Calculated properties

Tl2GeS (I-42d) by SG4 => cell volume (16 atoms) 475.0 Å³
CuSnP (P3m1) by r2SCAN+rVV10 => unit cell volume 1338 Å³, number of formula units Z 24
Hf₃Ta₂Co₂ (C2/m) by r2SCAN => unit cell volume 243.2 Å³, number of formula units Z 2
TiAl2Si2 (P-3m1) by r2SCAN-L => volume of the unit cell 84.12 Å³, number of atoms in the cell 5